Calculated properties

Within DFT-r2SCAN, the 119Sn Mössbauer spectrum of Ba2Pd6SnP (R-3m) is found to have a Sn Mössbauer isomer shift with respect to CaSnO₃ or SnO₂ of 1.57 mm/s, a Sn Mössbauer ΔEQ of 1.74 mm/s, an electric field gradient Vzz at Sn of -21.0 ×10²¹ V/m² and a quadrupole asymmetry parameter for tin of 0.00.

119Sn Mössbauer spectroscopy of Rb₃Y₃SnS₈ (R3̄m, no. 166) was studied in r2SCAN+rVV10, where its Sn Mössbauer isomer shift with respect to CaSnO₃ or SnO₂ equals 1.08 mm/s, its Sn Mössbauer ΔEQ equals 0.05 mm/s, its electric field gradient Vzz at Sn equals -0.61 ×10²¹ V/m² and its quadrupole asymmetry parameter for tin equals 0.00.